DFT results

- TaPt8 (space group I4/mmm): vdW-DF2 volume of the conventional unit cell 312.3 Å³, number of formula units Z 2
- monoclinic Sn5As4Se (space group C2/m): DFT-r2SCAN cell volume 486.0 Å³, number of formula units Z 2, volume per atom 24.30 Å³
- GeH (space group P-3m1): r2SCAN+rVV10 volume of the unit cell (4 atoms) 68.02 Å³
- tetragonal Ag2ZnSnTe4 (space group I-4): DFT-r2SCAN conventional cell volume (16 atoms) 515.1 Å³, volume per atom 32.19 Å³
- monoclinic CuAl6 (space group C2/m): BEEF-vdW cell volume 218.9 Å³, number of formula units Z 2, volume per atom 15.64 Å³
- α-NiS (space group P63/mmc): optB86b-vdW volume of the conventional unit cell (4 atoms) 52.72 Å³
- Mg2Si2PSb2As (space group C2): DFT-r2SCAN cell volume V 413.2 Å³, number of formula units Z 2
- HfZrSn (space group P4/nmm): HSEsol unit cell volume (Z = 2) 132.4 Å³
- hexagonal CsRbMg2Br6 (space group P-6m2): DFT-PBE unit-cell volume 341.8 Å³, number of formula units Z 1
- In2SSe2 (space group Cm): TM unit-cell volume 276.0 Å³, number of atoms in the cell 10
- ZrCu2Si2 (space group I4/mmm): DFT-r2SCAN unit cell volume (10 atoms) 142.4 Å³
- orthorhombic TaMo2B2 (space group Cmmm): DFT-r2SCAN cell volume V 234.8 Å³, number of formula units Z 4